Computed values

1. alpha-BiBr (C2/m): r2SCAN and r2SCAN+rVV10 ε_∞ 7.90, ionic dielectric constant ε_ion 11.2, real part of the refractive index 2.81, double refraction 0.526, reflectance in the transparent region below the gap 0.226, α_el 11.5 Å³ per formula unit
2. ferrous pseudobrookite (iron dititanate): hybrid DFT (HSE06) ε_∞ 5.06, real part of the refractive index 2.25, double refraction 0.100, reflectance in the transparent region below the gap 0.148, α_el 12.8 Å³ per formula unit
3. trigonal Sn2Sb2Te5 (P-3m1, no. 164): r2SCAN and r2SCAN+rVV10 ε_∞ 45.3, ionic dielectric constant ε_ion 387, real part of the refractive index 6.73, double refraction 1.249, reflectance in the transparent region below the gap 0.549, α_el 65.0 Å³ per formula unit
4. marcasite lithium superoxide (Pnnm, no. 58): HSE06, on the structure from r2SCAN ε_∞ 2.73
5. rhombohedral tin diselenide (SnSe2) (R-3m, no. 166): hybrid DFT (HSE06) ε_∞ 7.93, real part of the refractive index 2.82, double refraction 0.624, reflectance in the transparent region below the gap 0.226, α_el 13.4 Å³ per formula unit [measured: SnSe2 (CdI2 type, P-3m1): size of the birefringence 0.38 (single crystal, at 1000 nm); SnSe2 (P-3m1): electronic permittivity 9.4 (along c, infrared reflectivity), refractive index 2.88 (at 589 nm, least principal value)]
6. LiSrCoF6 (P21/c): r2SCAN+U and HSE06 ε_∞ 2.25, ionic dielectric constant ε_ion 5.21, real part of the refractive index 1.50, double refraction 0.023, reflectance in the transparent region below the gap 0.040, α_el 8.20 Å³ per formula unit
7. triclinic Bi2MgF12 (P-1, no. 2): hybrid DFT (HSE06) ε_∞ 2.35, real part of the refractive index 1.53, double refraction 0.012, reflectance in the transparent region below the gap 0.044, α_el 14.7 Å³ per formula unit
8. monoclinic BiScO4 (P2/c, no. 13): hybrid DFT (HSE06) ε_∞ 4.87, real part of the refractive index 2.21, double refraction 0.142, reflectance in the transparent region below the gap 0.142, α_el 10.2 Å³ per formula unit
9. NiGeF6 (P-31c): hybrid DFT (HSE06) ε_∞ 2.27, real part of the refractive index 1.51, double refraction 0.017, reflectance in the transparent region below the gap 0.041, α_el 6.29 Å³ per formula unit
10. orthorhombic Ba3AlS4Br (Pnma, no. 62): r2SCAN and r2SCAN+rVV10 ε_∞ 4.44, ionic dielectric constant ε_ion 7.95, real part of the refractive index 2.11, double refraction 0.037, reflectance in the transparent region below the gap 0.127, α_el 32.1 Å³ per formula unit
11. tetragonal ZnMnRuO6 (P4_2nm, no. 102): hybrid DFT (HSE06) ε_∞ 12.6, real part of the refractive index 3.55, double refraction 0.313, reflectance in the transparent region below the gap 0.314, α_el 17.3 Å³ per formula unit
12. rhombohedral FeScF6 (R-3, no. 148): hybrid DFT (HSE06) ε_∞ 2.27, real part of the refractive index 1.51, double refraction 0.012, reflectance in the transparent region below the gap 0.041, α_el 7.97 Å³ per formula unit
13. monoclinic manganese(II) hydrogen sulfate (Mn(HSO4)2) (P2_1/c, no. 14): r2SCAN+U and HSE06 ε_∞ 2.35, ionic dielectric constant ε_ion 2.89, real part of the refractive index 1.53, double refraction 0.052, reflectance in the transparent region below the gap 0.044, α_el 11.7 Å³ per formula unit
14. Sr2ZnSnS5 (Cmc21): hybrid DFT (HSE06) ε_∞ 5.62, real part of the refractive index 2.37, double refraction 0.111, reflectance in the transparent region below the gap 0.165, α_el 30.4 Å³ per formula unit
15. monoclinic AsSe2 (C2/m, no. 12): hybrid DFT (HSE06) ε_∞ 12.5, real part of the refractive index 3.54, double refraction 1.595, reflectance in the transparent region below the gap 0.313, α_el 14.5 Å³ per formula unit
16. monoclinic YBiO4 (P2/c, no. 13): DFT (r2SCAN) ε_∞ 5.51, ionic dielectric constant ε_ion 17.6, real part of the refractive index 2.35, double refraction 0.116, reflectance in the transparent region below the gap 0.162, α_el 11.3 Å³ per formula unit
17. triclinic Li3Nb4O12 (P1, no. 1): r2SCAN and HSE06 ε_∞ 4.75, ionic dielectric constant ε_ion 34.4, real part of the refractive index 2.18, double refraction 0.109, reflectance in the transparent region below the gap 0.138, α_el 28.6 Å³ per formula unit
18. tetragonal AgMg2GaTe4 (I-42m, no. 121): DFT (r2SCAN) ε_∞ 6.75
19. trigonal cesium aluminum sulfate (CsAl(SO4)2) (P-3m1, no. 164): hybrid DFT (HSE06) ε_∞ 2.26, real part of the refractive index 1.50, double refraction 0.001, reflectance in the transparent region below the gap 0.040, α_el 13.1 Å³ per formula unit
20. orthorhombic Te2SO4F6 (P2_12_12_1, no. 19): hybrid DFT (HSE06) ε_∞ 2.58, real part of the refractive index 1.61, double refraction 0.087, reflectance in the transparent region below the gap 0.054, α_el 16.4 Å³ per formula unit
21. monoclinic Cu2Ga2Te3S (C2, no. 5): hybrid DFT (HSE06) ε_∞ 8.96, real part of the refractive index 2.99, double refraction 0.032, reflectance in the transparent region below the gap 0.249, α_el 34.0 Å³ per formula unit
22. monoclinic Sr2SnBiP (P2_1/m, no. 11): hybrid DFT (HSE06) ε_∞ 10.8, real part of the refractive index 3.29, double refraction 0.885, reflectance in the transparent region below the gap 0.285, α_el 31.0 Å³ per formula unit
23. rhombohedral Mg3Al3N5 (R3m, no. 160): DFT (r2SCAN) ε_∞ 4.46, lowest optical phonon frequency at Γ 114 cm⁻¹, maximum phonon frequency ω_max at Γ (with NAC) 882 cm⁻¹, average frequency of the IR-active modes 347 cm⁻¹
24. trigonal Na14Mn2O9 (P-3, no. 147): r2SCAN+U and HSE06 ε_∞ 2.82, ionic dielectric constant ε_ion 3.70, real part of the refractive index 1.68, double refraction 0.000, reflectance in the transparent region below the gap 0.064, α_el 31.8 Å³ per formula unit